Simulation summary

1. tetragonal ordered InSb₀.₅As₀.₅ (P-4m2): PBE unit cell volume (4 atoms) 130.7 Å³
2. triclinic LuMoO₄Cl (P-1): PBEsol volume of the conventional unit cell 231.9 Å³, number of atoms in the cell 14, volume per atom 16.56 Å³
3. perovskite NaWO₃: r2SCAN unit cell volume (5 atoms) 58.69 Å³
4. tetragonal Ba₃GaS₄Br (I4/mcm): r2SCAN+rVV10 unit cell volume (Z = 4) 983.9 Å³
5. monoclinic Sn₃B₄O₉ (P2₁/c): r2SCAN cell volume (64 atoms) 847.4 Å³
6. orthorhombic KAlSeTe (I2₁2₁2₁): HSE06 unit-cell volume (16 atoms) 528.1 Å³
7. trigonal CoCuAl (P3m1): SevenNet-0 (machine-learned potential) cell volume 36.98 Å³, number of formula units Z 1
8. cubic Ti₂AlO₄ (Fd-3m): PET-OMat-S (machine-learned potential) conventional cell volume (Z = 8) 584.5 Å³, volume per atom 10.44 Å³
9. monoclinic K₃Cu₈S₆ (C2/m): r2SCAN cell volume (Z = 2) 622.5 Å³
10. hexagonal LaSiO₃F (P-62c): r2SCAN unit-cell volume 473.0 Å³, number of atoms in the cell 36
11. orthorhombic AgPbBiTe₃ (Imm2): r2SCAN+rVV10 cell volume V 368.9 Å³, number of formula units Z 2
12. ZrPdAg (P4/nmm): MACE-MPA-0 (machine-learned potential) cell volume 110.4 Å³, number of formula units Z 2
13. Ir2ZnGe (Fm-3m): MACE-MPA-0 (machine-learned potential) conventional cell volume 224.7 Å³, number of formula units Z 4, volume per atom 14.04 Å³
14. monoclinic MgCu₂Zn₆ (C2/m): PET-OMat-S (machine-learned potential) unit cell volume 261.5 Å³, number of formula units Z 2, volume per atom 14.53 Å³
15. rhombohedral BaPbPCl (R3m): TM conventional cell volume (hexagonal axes, 12 atoms) 378.6 Å³, volume per atom 31.55 Å³
16. monoclinic Mn₂Pt₈Zn (C2/m): r2SCAN unit cell volume 328.9 Å³, number of formula units Z 2, volume per atom 14.95 Å³